crystal  symmetry  theory  remark  result
ScPS4  C2/c  r2SCAN+rVV10  -  magnetic moment 0.00 μB per formula unit
Ba2BiInO6  C2/m  DFT (r2SCAN)  -  total magnetic moment 0.00 μB per formula unit
orthorhombic Ca2CrTc2O12  Pbcn  DFT (r2SCAN)  -  magnetic moment 0.00 μB/formula unit
BaMnRuSb2  P4/nmm  DFT (r2SCAN)  -  total magnetic moment per formula unit 0.00 μB
tetragonal Ti4VFe5  P4/mmm  DFT (PBEsol)  -  net moment 0.52 μB/formula unit
monoclinic LiNiMn2O6  C2/m  DFT (r2SCAN)  -  total spin moment 0.00 μB per formula unit
Ti3CrCN  Amm2  DFT (PBEsol)  -  magnetic moment 0.37 μB/formula unit
monoclinic BaLaThCu3Bi4  Cc  r2SCAN+rVV10  -  total spin moment per formula unit 0.00 μB
tetragonal ScPt5Ge  P4/mmm  DFT (r2SCAN)  -  total spin moment 0.00 μB per formula unit
hexagonal FeGe  P6/mmm  WC  other calculations of this phase find no net moment  magnetic moment per formula unit 1.39 μB
monoclinic Cs2NbVSe6  Cm  DFT (r2SCAN)  -  net magnetic moment per f.u. 0.00 Bohr magnetons
ErTaIr6  P4/mmm  DFT (r2SCAN)  4f moments left out  magnetic moment 0.00 μB per formula unit
MgDyAlPb2  P3m1  DFT (PBEsol)  another spin order may be lower  total magnetic moment per formula unit 4.62 μB
tetragonal ScZr2Sn  P4/mmm  DFT (PBE)  -  total magnetic moment 0.00 μB/formula unit
tetragonal ZrHgGeTe  P4/nmm  DFT (r2SCAN)  -  total spin moment per formula unit 0.00 μB
cubic perovskite potassium trifluoronickelate  Pm-3m  PBEsol+U  not the ground state  magnetic moment 2.0 μB per formula unit
tetragonal YVGe  P4/nmm  r2SCAN+D3(BJ)  -  net moment 0.59 μB/formula unit
orthorhombic BaSrScAlPo5  Cmc2_1  r2SCAN+rVV10  -  total magnetic moment per formula unit 0.00 μB
rhombohedral NiRhH2  R-3m  DFT (r2SCAN)  -  total magnetic moment 0.14 μB per formula unit
tetragonal Na5LiBiAs  P4/nmm  r2SCAN+rVV10  -  magnetic moment 0.00 μB per formula unit
HgSn7(SCN)8F8  Cm  HSE06+D3  -  total magnetic moment per formula unit 0.00 μB
ScMn6GaSn5  P6mm  DFT (r2SCAN)  -  total spin moment 20.39 μB/formula unit
CsK2NaGe9  I4mm  DFT (r2SCAN)  -  total magnetic moment 0.00 μB/formula unit
tetragonal Ba4LaIn2HfO10  P4/mmm  DFT (r2SCAN)  -  net magnetic moment 0.00 μB/formula unit
Mn3Cr5O16  Cm  r2SCAN+U  -  total spin moment per formula unit 19.00 μB
layered LiMoO2  R-3m  DFT (r2SCAN)  -  net moment per formula unit 0.00 μB
orthorhombic MnCu4Ga  Cmmm  DFT (r2SCAN)  -  net moment per formula unit 3.85 μB
tetragonal ScMg2Co  P4mm  DFT (r2SCAN)  -  magnetic moment 0.57 μB/formula unit
MgNi2AsO6  P1  r2SCAN+U  -  total magnetic moment 0.00 μB per formula unit
trigonal Ni2TeO6  P312  r2SCAN+U  the magnetic order is undecided  total magnetic moment 2.00 μB per formula unit
tetragonal Th2Tl  I4/mcm  DFT (r2SCAN)  -  magnetic moment per formula unit 0.00 μB
trigonal BaFe4O7  P312  r2SCAN+U  -  total spin moment 0.00 μB/formula unit